Simulation summary

Q: What does DFT (r2SCAN) give for Fr2KCmF6 [I4/m]?
A: The formation energy relative to the convex hull is 0.0 meV per atom, the density is 6.23 g/cm³, the total magnetization is 7 μB per formula unit and the SOC-corrected formation energy is -3.426 eV per atom.

Task: estimate the r²SCAN+U result for V₉O₁₇ [P1].
Answer: formation energy relative to the convex hull 9 meV per atom and density 4.65 g/cm³

Q: What does DFT (r2SCAN) give for potassium zinc orthophosphate [Pna2₁]?
A: The formation energy relative to the convex hull is 10 meV per atom, the energy of cohesion is 4.75 eV per atom and the density is 3.26 g/cm³.

Q: What does DFT (r2SCAN) give for Mo₂CuSbO₈ [C2/c]?
A: The formation energy relative to the convex hull is 4 meV per atom, the energy of cohesion is 5.13 eV per atom, the density is 5.73 g/cm³ and the SOC-corrected formation energy is -1.756 eV per atom.

Q: What does r²SCAN+rVV10 give for Ca2AlO3Cl [P4/nmm]?
A: The formation energy relative to the convex hull is 0.0 meV per atom, the energy of cohesion is 5.83 eV per atom and the density is 3.36 g/cm³.

Q: What does r²SCAN+rVV10 give for In₃KI₈ [C2/m]?
A: The formation energy relative to the convex hull is 48 meV per atom, the energy of cohesion is 2.45 eV per atom, the density is 4.18 g/cm³ and the SOC-corrected formation energy is -0.733 eV per atom.

Q: What does DFT (r2SCAN) give for Gd₂NF₃ [Ibam]?
A: The formation energy relative to the convex hull is 70 meV per atom, the energy of cohesion is 6.05 eV per atom and the density is 6.90 g/cm³.

Q: What does DFT (r2SCAN) give for Mg₂SeO₃F₂ [Pnma]?
A: The formation energy relative to the convex hull is 0.0 meV per atom, the energy of cohesion is 4.61 eV per atom and the density is 3.78 g/cm³.

Q: What does r²SCAN+rVV10 give for Gd₂H₂BrCl₃ [P3m1]?
A: The formation energy relative to the convex hull is 0.0 meV per atom, the energy of cohesion is 4.33 eV per atom and the density is 5.05 g/cm³.

Task: estimate the r²SCAN+U result for CrAg₂CaF₈ [P2/m].
Answer: formation energy relative to the convex hull 48 meV per atom and density 4.48 g/cm³

Task: estimate the r²SCAN+rVV10 result for La₂BrCl₅ [Pm].
Answer: formation energy relative to the convex hull 4 meV per atom, energy of cohesion 4.84 eV per atom and density 4.10 g/cm³

Task: estimate the r²SCAN+U result for NpFeRb₂O₆ [Fm3̄m].
Answer: formation energy relative to the convex hull 103 meV per atom, density 6.71 g/cm³ and SOC-corrected formation energy -2.317 eV per atom

Q: What does DFT (r2SCAN) give for MgCs₂F₄ [I4/mmm]?
A: The formation energy relative to the convex hull is 3 meV per atom, the energy of cohesion is 4.28 eV per atom and the density is 4.72 g/cm³.

Task: estimate the DFT (r2SCAN) result for ZnLi₂K₃F₈ [C2/m].
Answer: formation energy relative to the convex hull 43 meV per atom, energy of cohesion 3.76 eV per atom and density 2.89 g/cm³

Task: estimate the r²SCAN+rVV10 result for CdCaSrAsP [Cmc2₁].
Answer: formation energy relative to the convex hull 1 meV per atom, energy of cohesion 3.56 eV per atom and density 4.53 g/cm³

Task: estimate the r²SCAN+U+rVV10 result for MnPbNaCl₆ [C2].
Answer: formation energy relative to the convex hull 45 meV per atom, density 3.55 g/cm³ and SOC-corrected formation energy -1.406 eV per atom

Task: estimate the DFT (r2SCAN) result for Li5Nb6O18 [P1].
Answer: formation energy relative to the convex hull 54 meV per atom, energy of cohesion 6.08 eV per atom and density 4.57 g/cm³

Task: estimate the r²SCAN+U result for CoAcF₆ [C2/m].
Answer: formation energy relative to the convex hull 15 meV per atom, density 6.43 g/cm³ and SOC-corrected formation energy -3.343 eV per atom

Q: What does DFT (r2SCAN) give for BiInNi₂Hf₂ [I4̄2d]?
A: The formation energy relative to the convex hull is 0.0 meV per atom, the energy of cohesion is 4.92 eV per atom, the density is 11.45 g/cm³ and the SOC-corrected formation energy is -0.449 eV per atom.

Task: estimate the DFT (r2SCAN) result for K₂SeF₆ [P3̄m1].
Answer: formation energy relative to the convex hull 13 meV per atom, energy of cohesion 3.44 eV per atom and density 3.35 g/cm³

Task: estimate the DFT (r2SCAN) result for Ag2Cu2NpS4 [C2/m].
Answer: formation energy relative to the convex hull 28 meV per atom, energy of cohesion 4.05 eV per atom, density 6.81 g/cm³ and SOC-corrected formation energy -0.736 eV per atom

Task: estimate the r²SCAN+rVV10 result for SnAcCsS₃ [P2₁/m].
Answer: formation energy relative to the convex hull 60 meV per atom, energy of cohesion 4.48 eV per atom, density 4.48 g/cm³ and SOC-corrected formation energy -1.585 eV per atom

Task: estimate the r²SCAN+rVV10 result for RbCmTe₄ [P4/nbm].
Answer: formation energy relative to the convex hull 0.0 meV per atom, energy of cohesion 3.57 eV per atom, density 6.54 g/cm³, total magnetization 0.00 μB per formula unit and SOC-corrected formation energy -1.052 eV per atom

Task: estimate the DFT (r2SCAN) result for InZnAgF₆ [P3̄1c].
Answer: formation energy relative to the convex hull 37 meV per atom, energy of cohesion 3.68 eV per atom and density 5.08 g/cm³

Task: estimate the DFT (r2SCAN) result for CdBi₂O₂Se₂ [P4₂/nmc].
Answer: formation energy relative to the convex hull 20 meV per atom, energy of cohesion 3.29 eV per atom, density 8.18 g/cm³ and SOC-corrected formation energy -0.819 eV per atom

Q: What does DFT (r2SCAN) give for BaC2O4 [P-1]?
A: The formation energy relative to the convex hull is 77 meV per atom, the energy of cohesion is 6.06 eV per atom and the density is 3.92 g/cm³.

Q: What does DFT (r2SCAN) give for Cu2GaAlSe4 [I-42m]?
A: The formation energy relative to the convex hull is 13 meV per atom, the energy of cohesion is 3.69 eV per atom and the density is 5.17 g/cm³.

Q: What does DFT (r2SCAN) give for GaInSiF₆ [P3m1]?
A: The formation energy relative to the convex hull is 71 meV per atom, the energy of cohesion is 4.36 eV per atom and the density is 3.92 g/cm³.

Task: estimate the r²SCAN+rVV10 result for CaAl2(CO3)2(OH)4·4H2O [P-1].
Answer: formation energy relative to the convex hull 0.0 meV per atom, energy of cohesion 4.73 eV per atom and density 2.32 g/cm³

Task: estimate the r²SCAN+rVV10 result for AgCsPSe₃ [P2₁/c].
Answer: formation energy relative to the convex hull 0.0 meV per atom, energy of cohesion 3.23 eV per atom and density 4.78 g/cm³

Q: What does r²SCAN+rVV10 give for Au₂RbP [Cmcm]?
A: The formation energy relative to the convex hull is 0.0 meV per atom, the energy of cohesion is 3.41 eV per atom, the density is 7.50 g/cm³ and the SOC-corrected formation energy is -0.402 eV per atom.

Q: What does DFT (r2SCAN) give for ZnSrOSe [P6₃mc]?
A: The formation energy relative to the convex hull is 0.0 meV per atom, the energy of cohesion is 4.16 eV per atom and the density is 4.98 g/cm³.